Simulation summary

Cu$_{6}$TiMoSe$_{8}$ [P-42m], for T = 600 K | DFT (r2SCAN) | lattice component of thermal conductivity (κ$_{l}$) 2.4 W/m-K | lattice thermal conductivity without isotope scattering 2.4 W/m-K | lattice thermal conductivity including grain-boundary scattering (100 nm grains) 1.6 W/m-K | lattice thermal diffusivity 1.3 mm²/s | constant-volume volumetric heat capacity ρc_v 1.86 MJ/(m³ K) | heat-capacity-weighted anharmonic linewidth-to-frequency ratio in percent 4.0
Sr3ZnON2 [P4/mmm], at 600 K | DFT (r2SCAN) | lattice component of thermal conductivity (κ$_{l}$) 2.7 W/m-K | lattice thermal conductivity without isotope scattering 2.7 W/m-K | lattice thermal conductivity including grain-boundary scattering (100 nm grains) 2.2 W/m-K | lattice thermal diffusivity 1.2 mm²/s | constant-volume volumetric heat capacity ρc_v 2.17 MJ/(m³ K) | heat-capacity-weighted anharmonic linewidth-to-frequency ratio in percent 7.1
La2ZrSe5 [Pnma], at 600 K | r²SCAN+rVV10 | lattice component of thermal conductivity (κ$_{l}$) 0.94 W/m-K | lattice thermal conductivity without isotope scattering 0.95 W/m-K | lattice thermal conductivity including grain-boundary scattering (100 nm grains) 0.85 W/m-K | lattice thermal diffusivity 0.57 mm²/s | constant-volume volumetric heat capacity ρc_v 1.65 MJ/(m³ K) | heat-capacity-weighted anharmonic linewidth-to-frequency ratio in percent 3.4
K$_{2}$SnAs$_{2}$S$_{6}$ [P-3], for T = 600 K | r²SCAN+rVV10 | lattice thermal conductivity (κ$_{l}$) along [100] 1.1 W/m-K | lattice thermal conductivity along the b axis 1.1 W/m-K | κ$_{L}$ along c 0.46 W/m-K
nickel thiogallate (NiGa$_{2}$S$_{4}$) [C2], for T = 600 K | DFT (r2SCAN) | lattice thermal conductivity (κ$_{l}$) along [100] 1.9 W/m-K | lattice thermal conductivity along the b axis 1.9 W/m-K | κ$_{L}$ along c 2.4 W/m-K
Ca$_{3}$RhO$_{6}$ [R-3], for T = 600 K | DFT (r2SCAN) | lattice component of thermal conductivity (κ$_{l}$) 3.6 W/m-K | lattice thermal conductivity without isotope scattering 3.6 W/m-K | lattice thermal conductivity including grain-boundary scattering (100 nm grains) 2.8 W/m-K | lattice thermal diffusivity 1.3 mm²/s | constant-volume volumetric heat capacity ρc_v 2.84 MJ/(m³ K) | heat-capacity-weighted anharmonic linewidth-to-frequency ratio in percent 4.0
CaCuN [P4$_{2}$/mmc], for T = 600 K | DFT (r2SCAN) | lattice component of thermal conductivity (κ$_{l}$) 5.0 W/m-K | lattice thermal conductivity without isotope scattering 5.1 W/m-K | lattice thermal conductivity including grain-boundary scattering (100 nm grains) 4.4 W/m-K | lattice thermal diffusivity 1.9 mm²/s | constant-volume volumetric heat capacity ρc_v 2.60 MJ/(m³ K) | heat-capacity-weighted anharmonic linewidth-to-frequency ratio in percent 4.0
BaCrS$_{2}$ [P4/nmm], for T = 300 K | DFT (r2SCAN) | lattice thermal conductivity (κ$_{l}$) along [100] 3.6 W/m-K | lattice thermal conductivity along the b axis 3.6 W/m-K | κ$_{L}$ along c 2.4 W/m-K